{"compound": "Ba2VO4", "space_group": "I4/mmm", "method": "PBEsol+DMFT", "highest long-lived on-site d-electron moment in the paramagnetic (PM) phase [μB]": 0.960, "largest instantaneous d-shell magnetic moment [μB]": 1.558}